Computed values

Calculations on orthorhombic ScBeKTe₃ (Cmcm, no. 63) with r²SCAN+rVV10 yield a volume of 29.3 Å³ per atom.
Calculations on Fe2RhPt (P4/mmm) with r2SCAN meta-GGA yield a sizes of spin moments (with spin-orbit coupling, Fe) of 3.34 μB.